r²SCAN+rVV10 gives tetragonal CaLa2Se4 (I-42d) a unit cell volume of 731.9 Å³ and a number of formula units Z of 4.
r2SCAN predicts that tetragonal SrTiRhP2 (I-4m2) has a unit cell volume of 194.2 Å³ and a number of atoms in the cell of 10.
r2SCAN predicts that trirutile Al2TeO6 has a unit cell volume of 173.2 Å³ and a number of atoms in the cell of 18.
RPBE predicts that cubic ordered Mg0.75Zn0.25S (Pm-3m) has a unit cell volume of 144.4 Å³ and a number of atoms in the cell of 8.
SevenNet-0 (machine-learned potential) predicts that orthorhombic Pb2SbTaO6 (Amm2) has a unit cell volume of 385.3 Å³, a number of formula units Z of 2 and a volume per atom of 19.27 Å³.
r2SCAN predicts that trigonal Pb2CdSe3 (P-3m1) has a unit cell volume of 163.3 Å³ and a number of atoms in the cell of 6.
r2SCAN gives orthorhombic SiS2 (Ibam) a unit cell volume (Z = 12) of 886.8 Å³.
PBEsol predicts that tetragonal Zn7S5Se2 (I-4m2) has a unit cell volume (28 atoms) of 561.3 Å³.